{"compound": "VAlO3", "space_group": "R-3", "method": "DFT-PBEsol", "cell volume (hexagonal axes, Z = 6) [Å³]": 276.6, "volume per atom [Å³]": 9.220}